Simulation summary

Au2Rh2O7 (Fd-3m); r2SCAN meta-GGA (remark: the magnetic order is undecided); magnetic moment: 0.00 μB per formula unit
Au6SeS2 (P4_2/nnm); r2SCAN+D4; net magnetic moment per formula unit: 0.00 μB
TiP (P6_3/mmc); r2SCAN meta-GGA; total magnetic moment: 0.00 μB/formula unit
PbNiO3 (R-3); HSE06 hybrid DFT (remark: the magnetic order is undecided); magnetic moment: 0.00 μB per formula unit
Heusler Ni2TiIn; vdW-DF3-opt2; total spin moment: 0.00 μB per formula unit
LiTiIn2 (P4/mmm); r2SCAN meta-GGA; total magnetic moment: 0.5 μB per formula unit
AgAuF9 (P1); DFT (PBE); magnetic moment: 0.00 μB/formula unit
ThCr2Si2-type NdCo2P2; BEEF-vdW; total spin moment: 4.72 μB per formula unit
VIr2Te3Se3 (Cm); r2SCAN meta-GGA (remark: another spin order may be lower); magnetic moment: 1.85 μB/formula unit
NbFe6Pb6 (P6/mmm); LDA (VWN) (remark: another spin order may be lower); total spin moment per formula unit: 14.41 μB
Li2ThO3 (Cmmm); r2SCAN meta-GGA; total spin moment: 0.00 μB per formula unit
Co2BeB2 (P4/mbm); r2SCAN meta-GGA (remark: the magnetic order is undecided); magnetic moment: 1.82 μB per formula unit
MgFeIrSn (F-43m); DFT (PBEsol); net moment: 0.26 μB/formula unit
PtSc7Mo12O48 (P1); r2SCAN meta-GGA (remark: the magnetic order is undecided); magnetic moment: 1.00 μB/formula unit
MnCuCo2Pt2Ni2 (P4/mmm); r2SCAN meta-GGA (remark: another spin order may be lower); net moment per formula unit: 9.28 μB
Ti2TaBi (P4/nmm); r2SCAN+rVV10; total spin moment: 0.00 μB/formula unit